Calculated properties

[r2SCAN] Ca₄AsNSe (I4mm): average electron effective mass = 0.42 m0
[PBEsol] V₄GeTe₈ (F4̄3m): E_f = -0.29 eV atom⁻¹
[r2SCAN] AgInGa11 (C2/m): volume-normalised absorption cross-section of a small spherical particle in water over 400–700 nm = 4.2 μm²/μm³, volume-normalised absorption cross-section of a small spherical particle in water over 700–1350 nm = 1.2 μm²/μm³
[r2SCAN+U] BaNdCuO₅B (P4bm): average Ba Bader charge = 1.59 e, average Nd Bader charge = 2.24 e, average Cu Bader charge = 1.13 e, average B Bader charge = 2.40 e, average O Bader charge = -1.47 e
[r2SCAN+rVV10] Sr₂GeS₄ (P2₁/m): nearest-neighbour bond length d(Ge–S) = 2.20 Å, nearest-neighbour bond length d(Sr–S) = 2.97 Å
[r2SCAN + spin-orbit coupling] CrCuSrSe₃ (Cmcm): orbital moment μ_L of Cu for b-axis magnetisation = 0.003 μ_B, Cu orbital magnetic moment (spin quantization axis along a) = 0.002 μ_B
[r2SCAN] MoW₄Ta₅ (P4/mmm), (101) surface, 12.6 Å film: average distance from each atom to its closest neighbor = 2.704 Å, separation of the film's two opposite outermost atomic planes = 11.67 Å, smallest interatomic separation = 2.568 Å
[r2SCAN] YNiRh2Si2 (Imma): CIELAB lightness = 75, a* = 2, yellowness (b*) = 6, C* (CIELAB color) = 6
[HSE06] VMgP₂O₇ (P2₁/c): maximum magnitude of the atomic-sphere moment μ(V) = 2.28 μ_B
[r2SCAN+rVV10] orthorhombic Cu₂GeTe₃(101)/rhombohedral InSe(0001) interface: shortest distance across the interface = 2.42 Å, interface dipole = 0.13 eV
[r2SCAN] Ga₂MoTi₃ (Cmmm): θ_D from elastic constants = 437.0 K
[a dielectric-dependent hybrid + spin-orbit coupling] KNbO₃/BiInO₃ interface, strained to KNbO₃ (001) (remark: this method failed a lab check: barrier for electrons): CBO (BiInO₃ − KNbO₃) = 1.363 eV
[r2SCAN+rVV10] tetragonal Sn(100)/cubic ScPd₃(111) interface: work of separation (WoS) = 2.37 J/m^2, shortest distance across the interface = 2.58 Å, work function difference (Sn minus ScPd₃) = -0.327 eV
[DD-r2SCANH with spin-orbit coupling] LaCa₃H₉ (Cm): calculated energy gap = 2.57 eV
[r2SCAN] Al₂Cd₂O₅ (Cc): shear modulus = 72 GPa, elastic modulus = 188 GPa
[r2SCAN] uranium arsenide (UAs) (P6₃/mmc) (remark: doubtful): bulk modulus = 59 GPa [experimental value: UAs (6-coordinated, Fm-3m): bulk modulus 100.7 GPa]
[r2SCAN] PtSc₂Si₂ (Immm): absorptive part of the interband relative permittivity at 0.5 eV = 41, absorptive part of the interband relative permittivity at 0.75 eV = 26, absorptive part of the interband relative permittivity at 1 eV = 22, absorptive part of the interband relative permittivity at 1.25 eV = 22, absorptive part of the interband relative permittivity at 1.5 eV = 18, absorptive part of the interband relative permittivity at 2 eV = 13
[r2SCAN+rVV10 with HSE06 band edges] CdMgTe₂ (Cm), vacant Mg site, site 2a at 0.25 0 0.75 (remark: further charges may be stable): no. of unpaired e⁻ (charge +2) = 0.00, no. of unpaired e⁻ (charge -1) = 1, no. of unpaired e⁻ (charge -2) = 0.00
[r2SCAN+rVV10] BiLa₄Te₃ (Cmmm): zz component of the Bi electric-field-gradient tensor in its principal axis system = -1.71 ×10²¹ V/m², asymmetry parameter of the electric field gradient at Bi = 0.23, absolute value of eQV_zz/h at the bismuth nucleus = 17.4 MHz, maximum bismuth nuclear quadrupole resonance (NQR) frequency = 2.89 MHz
[r2SCAN+rVV10 with HSE06 band edges] KCu2NbSe4 (Ama2), F on Se's site, site 4b at 0.25 0.29 0.49: zero-phonon line (ZPL) for hole capture at q = 0 = 1.31 eV, relaxation energy E_rel (hole capture, initial charge 0) = 0.44 eV, average phonon energy for hole capture in charge state 0 = 22 meV, S (Huang–Rhys, lower bound) for h⁺ capture at q = 0 = 20.1, classical barrier ΔE_b for non-radiative hole capture in the 0 charge state = 0.43 eV, emission maximum assuming radiative hole capture by a center of charge 0 = 0.87 eV
[r2SCAN+rVV10] KAuZrTe2Se (P21/m): E_f = -1.01 eV atom⁻¹
[r2SCAN with HSE06 band edges] wurtzite ZnO (P63mc), interstitial N (remark: further charges may be stable): zero-phonon line (ZPL) for hole capture at q = 0 = 1.96 eV, relaxation energy E_rel (hole capture, initial charge 0) = 0.86 eV, average phonon energy for hole capture in charge state 0 = 80 meV, S (Huang–Rhys, lower bound) for h⁺ capture at q = 0 = 10.7, classical barrier ΔE_b for non-radiative hole capture in the 0 charge state = 0.36 eV, emission maximum assuming radiative hole capture by a center of charge 0 = 1.11 eV
[r2SCAN] NiTmGe₂ (Cmcm): zz component of the Ni electric-field-gradient tensor in its principal axis system = -1.30 ×10²¹ V/m², asymmetry parameter of the electric field gradient at Ni = 0.39, absolute value of eQV_zz/h at the nickel nucleus = 5.08 MHz, maximum nickel nuclear quadrupole resonance (NQR) frequency = 2.60 MHz
[r2SCAN+rVV10] InAuTe₂ (Pccm), 2D form, 1 layer: energy of cleavage = 0.32 J/m^2